Calculated properties

## MgWPd6 in P4/mmm
r2SCAN results
reflectance at a wavelength of 450 nm: 63 %
reflectance at a wavelength of 550 nm: 62 %
reflectance at a wavelength of 633 nm: 62 %
reflectance at a wavelength of 650 nm: 63 %

## Ru5VNb2 in Pbam
r2SCAN results
reflectance at a wavelength of 450 nm: 63 %
reflectance at a wavelength of 550 nm: 61 %
reflectance at a wavelength of 633 nm: 60 %
reflectance at a wavelength of 650 nm: 59 %